Computed values

r²SCAN gives Mn4Co3Ni (#123) a total spin moment of 17.09 μB per formula unit.
r2SCAN+rVV10 predicts that TlBiO2 (#166) has a total spin moment of 0.00 μB per formula unit.
r2SCAN+rVV10 gives ZrBr3 (#70) a total spin moment of 0.00 μB per formula unit.
PBE gives Cr2RhPt5 (I4/mmm) a total spin moment of 4.77 μB per formula unit.
r²SCAN gives Ni14ZnSn (P4/mmm) a total spin moment of 8.47 μB per formula unit.
r²SCAN gives ScSiSe3 (#148) a total spin moment of 0.00 μB per formula unit.
r2SCAN+rVV10 predicts that PdTa2O6 (Immm) has a total spin moment of 0.00 μB per formula unit.
r²SCAN predicts that GdNiC2 (Amm2) has a total spin moment of 0.00 μB per formula unit.